First-principles data

Gd2TiO5 (Pnma), temperature: 300, mass of: Gd, mass: 47.9 by Boltzmann equation in r2SCAN+U, with Gd's mass set to 47.9 → average phonon linewidth-to-frequency ratio at room temperature from the r2SCAN+U Boltzmann transport equation with the mass of one element modified 1.62 %, coherence fraction κ_C/κ_L at room temperature (r2SCAN+U, BTE, one element's mass changed) 7.82 %, proportion of heat-carrying phonon scattering caused by 4-phonon interactions at room temperature (Peierls-Boltzmann equation, r2SCAN with a Hubbard U correction, one element assigned a different mass) 3.6 %, κ-weighted median phonon MFP at room temperature with mass substitution on one element (Boltzmann transport, r2SCAN with Hubbard U) 42.8 nm